First-principles data

At the DFT-r2SCAN level, Y4PdZn3 (P4/mmm) shows a mean Bader charge (Y) of 1.52 e, a mean Bader charge (Pd) of -1.79 e and a mean Bader charge (Zn) of -1.43 e.

According to r2SCAN+rVV10 shifted to the HSE06 gap, C13H12O2 (P-1) has a refractive index at long wavelengths of 1.93, an electronic permittivity of 3.73, a refractive index at 589 nm of 2.11, a birefringence at long wavelengths of 0.770, a birefringence at 589 nm of 1.120 and an onset of direct absorption at 1 per μm of 2.71 eV.

According to r2SCAN with HSE06 band edges, Hf_i in cubic HfV2O7 (Pa-3) (remark: further charges may be stable) has a zero phonon line (hole capture at charge +3) of 2.33 eV, a relaxation energy (hole capture at charge +3) of 0.82 eV, a mean phonon energy (hole capture at charge +3) of 87 meV, a lower bound on the Huang Rhys factor (hole capture at charge +3) of 9.4, a classical barrier to nonradiative capture (hole capture at charge +3) of 0.70 eV and an emission peak if radiative (hole capture at charge +3) of 1.51 eV.

At the r2SCAN+U level, Ag2 Br6 Ce1 Cs1 (R3) shows an energy above hull of 47 meV/atom and a density of 4.75 g/cm³.

At the r2SCAN shifted to the HSE06 gap level, Ba3 Ca1 O8 Ti2 (P-3m1) shows an onset of direct absorption at 1 per μm of 5.97 eV, a computed onset above band gap of 0.04 eV, an onset of direct absorption at 10 per μm of 6.15 eV, a direct absorption at 589 nm of 0.00 per μm and an efficiency of an ideal solar cell 0.5 μm thick by direct absorption of 0.0 %.

According to DFT-r2SCAN, La2 Pd1 Pt2 Sn3 Yb1 (Amm2) has a formation energy of -1.1 eV per atom.

According to DFT-r2SCAN, Lu substituting for Sc (next to 8 Sc and 4 Zr) in MgSc4Zr (P4/mmm) (1 in 16) has a substitution energy of 0.1 eV.

According to r2SCAN+rVV10, YI2 (R3m) has a formation energy of -1.5 eV per atom.